Computed values

Formula, Space group, Functional, Unit cell volume (Z = 2) [Å³]
HgNbI6, C2/m, r2SCAN+rVV10, 612.2